Cs$_{2}$AgCmI$_{6}$ in Fm$\bar{3}$m by r2SCAN+rVV10 → mean Bader atomic volume of cesium 44.0 Å3, mean Bader atomic volume of silver 20.0 Å3, mean Bader volume per curium atom 21.1 Å3, mean Bader atomic volume of iodine 51.2 Å3
SnCu$_{2}$Se$_{2}$S in Cmc2$_{1}$ by r2SCAN → mean Bader atomic volume of copper 14.9 Å3, mean Bader atomic volume of tin 20.9 Å3, mean Bader atomic volume of selenium 28.4 Å3, mean Bader atomic volume of sulfur 25.3 Å3
AuCa$_{8}$P$_{5}$ in I$\bar{4}$ by r2SCAN → mean Bader atomic volume of calcium 14.3 Å3, mean Bader atomic volume of gold 37.2 Å3, mean Bader atomic volume of phosphorus 37.3 Å3
potassium hexafluoropalladate(IV) in P$\bar{3}$m1 by r2SCAN → mean Bader atomic volume of potassium 18.2 Å3, mean Bader atomic volume of palladium 10.3 Å3, mean Bader atomic volume of fluorine 13.9 Å3
CsPr(SeO4)2 in P-3 by r2SCAN → mean Bader atomic volume of cesium 37.9 Å3, mean Bader atomic volume of praseodymium 18.2 Å3, mean Bader atomic volume of selenium 8.6 Å3, mean Bader atomic volume of oxygen 19.3 Å3
ordered Ta$_{0.25}$Nb$_{0.75}$Ru in P4/mmm by r2SCAN → mean Bader atomic volume of tantalum 12.6 Å3, mean Bader atomic volume of niobium 13.7 Å3, mean Bader atomic volume of ruthenium 18.3 Å3
RhCo$_{2}$W in Amm2 by r2SCAN → mean Bader atomic volume of tungsten 13.6 Å3, mean Bader atomic volume of cobalt 11.0 Å3, mean Bader atomic volume of rhodium 14.6 Å3
CaNb2O3(PO4)2 in C2/c by r2SCAN → mean Bader atomic volume of calcium 11.7 Å3, mean Bader atomic volume of niobium 9.0 Å3, mean Bader atomic volume of phosphorus 2.8 Å3, mean Bader atomic volume of oxygen 15.6 Å3
L10 PdMn by r2SCAN → mean Bader atomic volume of manganese 11.5 Å3, mean Bader atomic volume of palladium 17.9 Å3
Cs3Pb2P7O21 in P-1 by r2SCAN → mean Bader atomic volume of cesium 36.6 Å3, mean Bader atomic volume of lead 22.2 Å3, mean Bader atomic volume of phosphorus 3.0 Å3, mean Bader atomic volume of oxygen 17.3 Å3
Mo$_{4}$VTa$_{5}$ in P4/mmm by r2SCAN → mean Bader atomic volume of tantalum 16.2 Å3, mean Bader atomic volume of vanadium 13.2 Å3, mean Bader atomic volume of molybdenum 17.9 Å3
Fe$_{4}$NbTi$_{5}$ in P4/mmm by r2SCAN → mean Bader atomic volume of titanium 9.9 Å3, mean Bader atomic volume of niobium 21.1 Å3, mean Bader atomic volume of iron 16.4 Å3
Mg$_{4}$CaGe$_{2}$ in P4$_{2}$/mnm by r2SCAN → mean Bader atomic volume of calcium 16.0 Å3, mean Bader atomic volume of magnesium 8.6 Å3, mean Bader atomic volume of germanium 48.0 Å3
Pt3Ag in Cmmm by r2SCAN → mean Bader atomic volume of platinum 16.3 Å3, mean Bader atomic volume of silver 13.6 Å3
K2CaHgCl6 in R3 by r2SCAN+rVV10 → mean Bader atomic volume of potassium 22.8 Å3, mean Bader atomic volume of calcium 12.9 Å3, mean Bader atomic volume of mercury 19.5 Å3, mean Bader atomic volume of chlorine 33.9 Å3
InZnTlSe$_{3}$ in P2$_{1}$/m by r2SCAN+rVV10 → mean Bader atomic volume of thallium 30.2 Å3, mean Bader atomic volume of zinc 13.3 Å3, mean Bader atomic volume of indium 17.1 Å3, mean Bader atomic volume of selenium 31.8 Å3